Computed values

With r²SCAN, we obtain for SbO(AsO4) (C2/c) an isochoric specific heat at 298 K of 0.444 J/(g K).